Computed values

compound  symmetry  case  method  average lattice thermal conductivity at 300 K (r2SCAN) [W m-1 K-1]  minimum over directions of the lattice thermal conductivity κ_l at 300 K from r2SCAN Boltzmann transport [W m-1 K-1]  ratio of maximum to minimum directional lattice thermal conductivity at 300 K from the Boltzmann transport equation with the r2SCAN functional  mean relative phonon linewidth at 300 K (BTE, r2SCAN) [%]  coherence fraction κ_C/(κ_P + κ_C) at 300 K from r2SCAN BTE calculations [%]
trigonal GaAlSi2As2  P3m1, no. 156  temperature: 300  Boltzmann equation in r2SCAN  46.8  34.19  1.55  0.33  0.30
trigonal Al4Rh2O9  P-3c1, no. 165  temperature: 300  Boltzmann equation in r2SCAN  25.3  24.55  1.05  0.67  2.09
RbNaMgBr2Cl2  Pmc21  temperature: 300  Boltzmann equation in r2SCAN  0.69  0.53  1.88  6.85  34.05
rhombohedral CdGa4P4S  R3m, no. 160  temperature: 300  Boltzmann equation in r2SCAN  23.0  11.11  2.61  0.65  0.49